Within HSE06, InTeI [P21/c] is found to have a calculated electronic band gap of 2.31 eV.
Within HSE06, Zn2Al2S5 [C2] is found to have a calculated electronic band gap of 4.05 eV.